First-principles data

cubic Mo₃BaB₃ (211) in Pm3̄n was studied in r2SCAN, where its surface energy γ equals 1.2 J/m^2.
A (101) slab of Ba-122 (barium iron arsenide) (11.3 Å thick film) was studied in r2SCAN (remark: doubtful: it includes the strain energy of another functional's geometry), where its surface energy γ equals 1.3 J/m^2.
tetragonal Pt₂SmSi₂ (102) in P4/nmm was studied in r2SCAN, where its surface energy γ equals 1.5 J/m^2.
When Si3N4 (phase not stated) is measured, the mean surface energy is 1.8 J/m² (clean powder surface). Within PBE+D3, beta-trisilicon tetranitride (0001) (7.3 Å thick film) (remark: doubtful: it includes the strain energy of another functional's geometry) is found to have a surface energy γ of 3.0 J/m^2.
The (100) surface of PdAg3 in I4/mmm (8.2 Å film) was studied in PBE, where its surface energy γ equals 1.0 J/m^2.
tetragonal CoDySi₃ (100) in I4mm (non-spin-polarized) was studied in r2SCAN, where its surface energy γ equals 1.4 J/m^2.
Experiment gives Fe (phase not stated) a mean surface energy of 2.1 J/m² (generally measured just below melting point). Within PBE, cubic elemental iron (110) in Fm3̄m (9.6 Å thick film) (remark: doubtful: it includes the strain energy of another functional's geometry) is found to have a surface energy γ of 3.2 J/m^2.
rhombohedral In₂NP (112̄0) in R3m (3.8 Å thick film) was studied in PET-OMAD-S (machine-learned potential), where its surface energy γ equals 0.5 J/m^2.
Within r2SCAN+rVV10, orthorhombic Ba₄Ge₄H (001) in Pmm2 is found to have a surface energy γ of 0.4 J/m^2.
In the lab, SiO2 (quartz, P3121) shows a mean surface energy of 0.78 J/m² (powder). Within r2SCAN, α-quartz silicon(IV) oxide (0001) (12.7 Å thick film) is found to have a surface energy γ of 2.6 J/m^2.
Within WC, tetragonal ordered CdS₀.₅Se₀.₅ (110) in P4/mmm (11.0 Å thick film) (remark: doubtful: it includes the strain energy of another functional's geometry) is found to have a surface energy γ of 0.3 J/m^2.
cubic lanthanum(III) hydride (111) (another termination) was studied in PBE, where its surface energy γ equals 0.9 J/m^2.
Within MACE-MPA-0 (machine-learned potential), monoclinic Cu₂SrN₂ (110) in P2/m (12.5 Å thick film) is found to have a surface energy γ of -0.1 J/m^2.
fluorite-type Sn₂Pt (111) in Fm3̄m was studied in r2SCAN+rVV10, where its surface energy γ equals 0.8 J/m^2.
Within PBEsol, tetragonal tantalum(IV) oxide (110) in I4₁/amd (5.7 Å thick film) is found to have a surface energy γ of 2.1 J/m^2.
tetragonal ordered Zr₀.₅Ti₀.₅N (110) in P4/mmm (4.4 Å thick film) was studied in r2SCAN (remark: doubtful: it includes the strain energy of another functional's geometry), where its surface energy γ equals 1.5 J/m^2.